[r2SCAN, static, by perturbation theory] H3 O2 P1 [C2]: powder average of the second-order non-linear coefficient d at zero frequency = 0.78 pm/V, maximum static SHG coefficient for parallel polarizations = 1.16 pm/V